DFT results

Within DFT-r2SCAN, CaIO2Sb (I4mm) is found to have a ρ of 5.16 g/cm^3, a ΔE vs. competing phases of 39 meV/atom and a cohesive energy (E_coh) of 4.30 eV per atom. AgCrSe2 (P6_3mc) was studied in BEEF-vdW, where its ρ equals 5.94 g/cm^3. Within r2SCAN+rVV10, BrInSb2Se4 (P3m1) is found to have a ρ of 5.64 g/cm^3, a ΔE vs. competing phases of 29 meV/atom and a cohesive energy (E_coh) of 3.04 eV per atom. Within r2SCAN+rVV10, H7K4O18P4Ru2 (P2_1/c) is found to have a ρ of 3.08 g/cm^3, a ΔE vs. competing phases of 15 meV/atom and a cohesive energy (E_coh) of 4.72 eV per atom. Within DFT-r2SCAN, Cs3IrF6 (C2/m) is found to have a ρ of 5.43 g/cm^3, a ΔE vs. competing phases of 8 meV/atom and a cohesive energy (E_coh) of 3.94 eV per atom. Within r2SCAN+rVV10, Tl2PtS2 (Cmce) is found to have a ρ of 9.52 g/cm^3, a cohesive energy (E_coh) of 3.86 eV per atom and a density of states at the Fermi level of 0.031 per eV per atom. Within DFT-r2SCAN, Ba13Cd4Ir2 (Immm) is found to have a ρ of 4.65 g/cm^3, a cohesive energy (E_coh) of 2.52 eV per atom and a density of states at the Fermi level of 0.78 per eV per atom. Experimentally, Mg2Si (fluorite, Fm-3m) has a density of 1.95 g/cm³ (calculated from lattice constant). Mg2Si (I4/mmm) was studied in DFT-PBE, where its ρ equals 2.19 g/cm^3, its ΔE vs. competing phases equals 235 meV/atom, its cohesive energy (E_coh) equals 2.44 eV per atom and its density of states at the Fermi level equals 0.38 per eV per atom. When SrLaAlO4 (tetragonal, I4/mmm) is measured, the density is 5.93 g/cm³. SrLaAlO4 (Cmcm) was studied in DFT-r2SCAN, where its ρ equals 5.94 g/cm^3 and its cohesive energy (E_coh) equals 6.40 eV per atom. Bi2CdCs4 (P4_2/mnm) was studied in r2SCAN+rVV10, where its ρ equals 5.10 g/cm^3 and its cohesive energy (E_coh) equals 1.83 eV per atom. Ca3CoGaO6 (R-3c) was studied in DFT-r2SCAN, where its ρ equals 4.67 g/cm^3 and its cohesive energy (E_coh) equals 5.37 eV per atom. In experiments on Fe2O4Ti (ulvöspinel, Fd-3m), the density is 4.78 g/cm³ (specific gravity of mineral). Within r2SCAN+U, Fe2O4Ti (I4_1/a) is found to have a ρ of 4.76 g/cm^3 and a ΔE vs. competing phases of 11 meV/atom. Hf5Tl (P-62m) was studied in DFT-r2SCAN, where its ρ equals 13.68 g/cm^3, its cohesive energy (E_coh) equals 5.62 eV per atom and its density of states at the Fermi level equals 0.59 per eV per atom. Li5AlSi2 (P-6m2) was studied in DFT-PBE, where its ρ equals 1.48 g/cm^3, its ΔE vs. competing phases equals 80 meV/atom, its cohesive energy (E_coh) equals 2.75 eV per atom and its density of states at the Fermi level equals 0.31 per eV per atom. B12Ce (Fm-3m) was studied in DFT-r2SCAN, where its ρ equals 4.19 g/cm^3, its ΔE vs. competing phases equals 48 meV/atom, its cohesive energy (E_coh) equals 6.28 eV per atom and its density of states at the Fermi level equals 0.24 per eV per atom. PbGe3Te4 (R3m) was studied in DFT-r2SCAN, where its ρ equals 6.24 g/cm^3 and its cohesive energy (E_coh) equals 3.05 eV per atom.